Computed values

Formula; Symmetry; Method; Remark; Formation energy [eV per atom]
ScTi₂MnO₆; R3; GGA-PBEsol; doubtful; -2.88
LaAu9Bi2; R-3m; r²SCAN; -; -0.25